First-principles data

We ran DFT-HSE06 on LaNiRuSn2 (I-4m2) and found that its volume is 21 Å³ per atom.

When Sr$_2$AlVO$_5$ (Ima2) (temp. 300 K) is calculated with r2SCAN+U, the frequency below which heat is carried (50%) is 61 cm-1 and the frequency below which heat is carried (90%) is 312 cm-1.